| Compound | Symmetry | Functional | Volume of the unit cell (72 atoms) [Å³] |
|---|---|---|---|
| ZrAl35N36 | P3m1, #156 | r²SCAN | 758.9 |